{"compound": "LiAgMgSiSe₃Te", "space_group": "P1", "method": "HISS+SOC", "volume of the unit cell [Å³]": 204.8, "number of formula units Z": 1}
{"compound": "Sc₂AlInN₄", "space_group": "Cmmm", "method": "GGA-PBEsol", "volume of the unit cell (16 atoms) [Å³]": 173.7}
{"compound": "InAlPAs", "space_group": "Pmm2", "method": "PET-OMAD-S (machine-learned potential)", "volume of the unit cell [Å³]": 96.13, "number of formula units Z": 1}
{"compound": "Rb₃Ge₂I₂Br₅", "space_group": "Fmm2", "method": "r2SCAN+rVV10", "volume of the unit cell [Å³]": 1738, "number of atoms in the cell": 48}
{"compound": "Y2ZnAl3", "space_group": "R-3m", "method": "r²SCAN", "volume of the unit cell (hexagonal axes, Z = 3) [Å³]": 356.8}
{"compound": "Sr₆CuAu₂", "space_group": "Pnnm", "method": "r²SCAN", "volume of the unit cell [Å³]": 744.8, "number of atoms in the cell": 18}
{"compound": "HfSiO₄", "space_group": "Cmmm", "method": "AM05", "volume of the unit cell (Z = 2) [Å³]": 121.2, "volume per atom [Å³]": 10.10}
{"compound": "RbGeAs", "space_group": "R3m", "method": "r2SCAN+rVV10", "volume of the unit cell (hexagonal axes, Z = 3) [Å³]": 256.4}
{"compound": "Ba8Sr3CaN4Bi4", "space_group": "I4/mmm", "method": "GGA-PBEsol", "volume of the unit cell [Å³]": 1232, "number of atoms in the cell": 40}
{"compound": "TiSiC₂", "space_group": "P3m1", "method": "GGA-PBE", "volume of the unit cell (Z = 2) [Å³]": 95.61}
{"compound": "Al2WO6", "space_group": "Pbcn", "method": "r²SCAN", "volume of the unit cell [Å³]": 341.6, "number of formula units Z": 4, "volume per atom [Å³]": 9.490}
{"compound": "Be2AlF7", "space_group": "R-3", "method": "r²SCAN", "volume of the unit cell (hexagonal axes, Z = 3) [Å³]": 377.1, "volume per atom [Å³]": 12.57}
{"compound": "Mg2Cd3Se5", "space_group": "R-3m", "method": "SevenNet-l3i5 (machine-learned potential)", "volume of the unit cell (hexagonal axes, 30 atoms) [Å³]": 680.8}
{"compound": "post-perovskite CaRhO₃", "method": "GGA-PBEsol", "volume of the unit cell [Å³]": 219.0, "number of formula units Z": 4}
{"compound": "1T-RhTe₂", "space_group": "P3̄m1", "method": "PBE+D3(BJ)", "volume of the unit cell (Z = 1) [Å³]": 69.71}
{"compound": "RuNiGe₄", "space_group": "R3̄m", "method": "PET-OMAD-S (machine-learned potential)", "volume of the unit cell (hexagonal axes, 18 atoms) [Å³]": 284.3}
{"compound": "PdPtNi4B2", "space_group": "Amm2", "method": "HSE", "remark": "doubtful: it relaxed to a cell whose proportions differ from the given one's by over 8%", "volume of the unit cell (16 atoms) [Å³]": 165.6}
{"compound": "body-centered cubic Ba", "method": "optB86b-vdW", "volume of the unit cell (2 atoms) [Å³]": 117.1, "volume per atom [Å³]": 58.56}
{"compound": "Ho5Rh2O12", "space_group": "C2/m", "method": "r²SCAN", "volume of the unit cell (Z = 2) [Å³]": 487.5}
{"compound": "Ti₃C₂N", "space_group": "Immm", "method": "r²SCAN", "volume of the unit cell [Å³]": 118.8, "number of formula units Z": 2}
{"compound": "CaIrIn3", "space_group": "Pnma", "method": "r²SCAN", "volume of the unit cell (20 atoms) [Å³]": 470.4, "volume per atom [Å³]": 23.52}
{"compound": "KHg₂", "space_group": "Imma", "method": "r²SCAN", "volume of the unit cell (12 atoms) [Å³]": 380.8}
{"compound": "Ti₃Rh", "space_group": "Cmcm", "method": "r2SCAN+SOC", "volume of the unit cell (Z = 4) [Å³]": 249.8}
{"compound": "Fe", "space_group": "Im3̄m", "method": "PET-OMat-S (machine-learned potential)", "volume of the unit cell (2 atoms) [Å³]": 22.77}
{"compound": "In₂Pb", "space_group": "Fm3̄m", "method": "r²SCAN", "volume of the unit cell (12 atoms) [Å³]": 392.9}
{"compound": "ScTi₃Sb₄", "space_group": "R3̄m", "method": "r2SCAN+rVV10", "volume of the unit cell (hexagonal axes) [Å³]": 542.9, "number of atoms in the cell": 24}
{"compound": "LiCo₂AuO₄", "space_group": "P3̄m1", "method": "r2SCAN+U", "volume of the unit cell [Å³]": 75.68, "number of formula units Z": 1}
{"compound": "RbLi2InCl6", "space_group": "R-3", "method": "PET-OMAD-S+D3(BJ) (machine-learned potential)", "volume of the unit cell (hexagonal axes) [Å³]": 773.4, "number of atoms in the cell": 30}
{"compound": "DyNbO₄", "space_group": "C2/c", "method": "r²SCAN", "volume of the unit cell [Å³]": 297.0, "number of atoms in the cell": 24}
{"compound": "Pt₄Ni₂Pd₃", "space_group": "Immm", "method": "r²SCAN", "volume of the unit cell [Å³]": 258.2, "number of atoms in the cell": 18}
{"compound": "Sc9Ti2Ta2C11", "space_group": "P1", "method": "r²SCAN", "volume of the unit cell (24 atoms) [Å³]": 318.0}
{"compound": "BaSrZrSnO₆", "space_group": "I4̄", "method": "r²SCAN", "volume of the unit cell [Å³]": 281.9, "number of atoms in the cell": 20}